RhCuCo4Ti2 (No. 123) / PET-OMat-S (machine-learned potential) / conventional cell volume: 194.1 Å³ / number of formula units Z: 2
BiSn3Au3Sb2 (No. 1) / DFT (r2SCAN) / conventional cell volume (Z = 1): 234.7 Å³
MgCaAsN3 (No. 9) / hybrid DFT (HSE06) / unit-cell volume (24 atoms): 320.4 Å³
Ru2MgSi (No. 225) / DFT (r2SCAN) / unit cell volume (Z = 4): 210.6 Å³
B2 RuGa (Pm-3m) / DFT (PBE) / volume of the conventional unit cell (2 atoms): 27.75 Å³
SnBaGe3O9 (No. 188) / DFT (r2SCAN) / unit cell volume (28 atoms): 428.1 Å³ / volume per atom: 15.29 Å³
Mo2SeTe3 (P3m1) / r²SCAN+rVV10 / conventional cell volume: 145.9 Å³ / number of formula units Z: 1
MoW2Se9 (No. 65) / DFT (PBEsol) / volume of the conventional unit cell (24 atoms): 762.9 Å³